Computed values

Crystal	Symmetry	Case	Functional	Computed band gap [eV]
C$_{5}$H$_{11}$O$_{6}$P	P$\bar{1}$	-	HSE06	7.1
NbSbSi(100) slab	P4/nmm	5.4 Å film	LDA	0.0
F$_{6}$MgZn$_{2}$	P$\bar{3}$1m	-	DD-RSH-CAM	11.7
C$_{18}$H$_{20}$N$_{2}$O$_{14}$S$_{2}$	P$\bar{1}$	-	HSE06	2.3